Within r²SCAN+rVV10, LiHSO₄ [#14] is found to have a Cv (T = 50 K) of 21.7 J/(mol K), a Cv (T = 100 K) of 43.4 J/(mol K), a Cv (T = 200 K) of 75.6 J/(mol K), a Cv (T = 298 K) of 99.4 J/(mol K), a Cv (T = 600 K) of 137.9 J/(mol K) and a Cv (T = 1000 K) of 156.1 J/(mol K).

Au₄AgMg₃ [#123] was studied in r²SCAN, where its E_hull equals 6 meV per atom, its E_coh equals 3.19 eV atom⁻¹, its DOS(EF) equals 0.26 per eV per atom, its band-structure Sommerfeld coefficient γ_band equals 4.88 mJ/(mol K²), its ρ equals 11.52 g cm⁻³ and its formation energy with SOC equals -0.481 eV atom⁻¹.

Within PBEsol+DMFT, ZnCu₂Pd₆ [#69] is found to have an electronic heat capacity coefficient of 12.528 mJ/(mol K²).

Sc3AsSe2 [Immm] was studied in r²SCAN, where its E_hull equals 6 meV per atom, its E_coh equals 5.12 eV atom⁻¹, its DOS(EF) equals 0.49 per eV per atom, its band-structure Sommerfeld coefficient γ_band equals 6.90 mJ/(mol K²) and its ρ equals 4.97 g cm⁻³.

BiSr₂I [#166] was studied in PET-OMAD-S (machine-learned potential), where its entropy at 298.15 K equals 211.08 J/(mol K).

Sn₂Au₃Ag [#63] was studied in r²SCAN, where its E_hull equals 51 meV per atom, its E_coh equals 3.34 eV atom⁻¹, its DOS(EF) equals 0.34 per eV per atom, its band-structure Sommerfeld coefficient γ_band equals 4.80 mJ/(mol K²), its ρ equals 11.77 g cm⁻³ and its formation energy with SOC equals -0.069 eV atom⁻¹.

Within r²SCAN, Sn₃Ag₂Ca₂ [#63] is found to have an E_hull of 30 meV per atom, an E_coh of 3.27 eV atom⁻¹, a DOS(EF) of 0.35 per eV per atom, a band-structure Sommerfeld coefficient γ_band of 5.81 mJ/(mol K²), a ρ of 6.04 g cm⁻³ and a formation energy with SOC of -0.456 eV atom⁻¹.

InZnAgSe₃ [#8] was studied in r²SCAN+rVV10, where its Cv (T = 50 K) equals 62.4 J/(mol K), its Cv (T = 100 K) equals 108.0 J/(mol K), its Cv (T = 200 K) equals 136.2 J/(mol K), its Cv (T = 298 K) equals 143.4 J/(mol K), its Cv (T = 600 K) equals 148.2 J/(mol K) and its Cv (T = 1000 K) equals 148.8 J/(mol K).